Calculated properties

Within r²SCAN, BaLaNbO5 (P4/nmm) is found to have a density of 5.62 g/cm³, an energy above competing phases of 137 meV/atom and a cohesive energy of 6.56 eV/atom.
Fe–Co–Zr–B metallic glass (45 at.% Fe, 35 at.% Co, 5 at.% Zr and 15 at.% B) was studied in r²SCAN (remark: a learned potential made the glass), where its density equals 7.76 g/cm³.
Within r²SCAN, La2TiN3 (C2/c) is found to have a density of 6.34 g/cm³, an energy above competing phases of 23 meV/atom, a cohesive energy of 6.13 eV/atom and a states at Fermi level of 0.36 per eV per atom.
In2BiAs (I-42d) was studied in r2SCAN+rVV10, where its density equals 6.54 g/cm³, its energy above competing phases equals 20 meV/atom, its cohesive energy equals 2.91 eV/atom and its states at Fermi level equals 0.00 per eV per atom.
a-FeZrHfP (atomic ratio Fe:Zr:Hf:P = 57:17:11:15) was studied in r²SCAN (remark: a learned potential made the glass), where its density equals 8.085 g/cm³, its mean coordination equals 12.145, its mean bond length equals 2.743 Å and its formation energy equals -0.278 eV/atom.
Sn4Ca2Se3S3 (P2/c, No. 13) (superlattice period 2 + 2) was studied in HSE, where its density equals 4.748 g/cm³, its mean distance to the nearest neighbour equals 2.896 Å, its lattice constant a equals 10.29 Å, its lattice constant b equals 8.348 Å, its lattice constant c equals 7.233 Å and its β of the conventional cell equals 90.13 °.
Na3Sr3GaAs4 (P63mc) was studied in r2SCAN+rVV10, where its density equals 3.91 g/cm³, its energy above competing phases equals -20 meV/atom and its cohesive energy equals 3.24 eV/atom.
Within r²SCAN, a-W7Mo3 (remark: a learned potential made the glass) is found to have a density of 15.977 g/cm³, a mean coordination of 12.965, a mean bond length of 2.885 Å and a formation energy of 0.382 eV/atom.